Calculated properties

Task: estimate the r2SCAN meta-GGA result for orthorhombic Cu$_{3}$MnSe$_{2}$S$_{2}$ (Cmm2, #35).
Answer: vibrational entropy (50 K) 33.6 J/(mol K), vibrational entropy (100 K) 94.4 J/(mol K), vibrational entropy (200 K) 195.2 J/(mol K), vibrational entropy (298 K) 265.6 J/(mol K), vibrational entropy (600 K) 399.2 J/(mol K) and vibrational entropy (1000 K) 500.0 J/(mol K)

Q: What does r2SCAN+rVV10 give for triclinic VO(S$_{2}$O$_{7}$)(SO$_{4}$) (P$\bar{1}$, #2)?
A: The vibrational entropy (50 K) is 30 J/(mol K), the vibrational entropy (100 K) is 86 J/(mol K), the vibrational entropy (200 K) is 195 J/(mol K), the vibrational entropy (298 K) is 286 J/(mol K), the vibrational entropy (600 K) is 498 J/(mol K) and the vibrational entropy (1000 K) is 682 J/(mol K).

Task: estimate the r2SCAN+U result for monoclinic SrMn$_{3}$(P$_{2}$O$_{7}$)$_{2}$ (P2$_{1}$/c, #14).
Answer: vibrational entropy (50 K) 24 J/(mol K), vibrational entropy (100 K) 99 J/(mol K), vibrational entropy (200 K) 255 J/(mol K), vibrational entropy (298 K) 387 J/(mol K), vibrational entropy (600 K) 684 J/(mol K) and vibrational entropy (1000 K) 939 J/(mol K)

Task: estimate the r2SCAN meta-GGA result for tetragonal AgGa$_{5}$Se$_{4}$S$_{4}$ (P$\bar{4}$2m, #111).
Answer: vibrational entropy (50 K) 63 J/(mol K), vibrational entropy (100 K) 168 J/(mol K), vibrational entropy (200 K) 343 J/(mol K), vibrational entropy (298 K) 466 J/(mol K), vibrational entropy (600 K) 700 J/(mol K) and vibrational entropy (1000 K) 876 J/(mol K)